compound  space group  system  theory  remark  result
HfSi on O-terminated diamond(111)  -  -  r2SCAN with HSE06 band edges  this method failed its lab check  electron injection barrier 3.61 eV; hole injection barrier 1.69 eV
AuSnTe  No. 29  -  r2SCAN+rVV10  -  5s-projected electron count per Te site in the occupied bands 1.9; Te 5s-band center vs. EF (occupied states) -11.64 eV; 5p-projected electron count per Te site in the occupied bands 4.3; Te 5p-band center vs. EF (occupied states) -3.29 eV
KMnSn2Cl8  P-1  -  r2SCAN+U+rVV10  -  site-projected magnetic moment of Mn 3.77 Bohr magnetons
ScHf3Zr  Cm  -  GGA-PBEsol  -  formation energy 0.06 eV per atom
HfZr2Ni3PdAs4  No. 6  -  r2SCAN with spin–orbit coupling  The undoped crystal's own electrons and holes change the coefficient by 10 μV/K or more up to 10²¹ per cm³ at 300 K, up to 10²¹ at 600 K and up to 10²¹ at 900 K, and the second set's often at heavier doping and lower temperature too. Those values, of which some even have their sign reversed, hang on the overlap, and on giving electrons and holes the same relaxation time. r2SCAN can close a real gap. HSE06 gives these bands no gap  S (undoped, highest-σ direction, 300 K) 23 uV/K; S (undoped, highest-σ direction, 600 K) 33 uV/K; S (undoped, highest-σ direction, 900 K) 38 uV/K; intrinsic S at T = 300 K along the principal axis with the second-largest σ -25 uV/K; intrinsic S at T = 600 K along the principal axis with the second-largest σ -47 uV/K; intrinsic S at T = 900 K along the principal axis with the second-largest σ -65 uV/K
AgCu2AsS4  No. 121  As-on-Cu antisite defect (AsCu)  r2SCAN with HSE06 band edges  -  (2-/0) CTL above the VBM 0.89 eV; (2-/0) CTL below the CBM 0.31 eV
CaTiTeO6  No. 163  hole carriers  HSE06 with spin–orbit coupling  The holes are so heavy that they may hop rather than move in bands, which the calculation assumes  peak τ-scaled power factor σS²/τ at 300 K 18 ×10¹⁰ W/(m K² s); peak τ-scaled power factor σS²/τ at 600 K 19 ×10¹⁰ W/(m K² s); peak τ-scaled power factor σS²/τ at 900 K 18 ×10¹⁰ W/(m K² s)
ordered CsGdSe1.5S0.5  No. 156  -  r2SCAN+rVV10  -  asymptotic Curie temperature -11 K